[r2SCAN meta-GGA] PbHgSn2Se4 (Pmmm): unit cell volume (Z = 1) = 214.5 Å³
[r2SCAN meta-GGA] SrP2 (Pna21): unit cell volume (Z = 4) = 324.8 Å³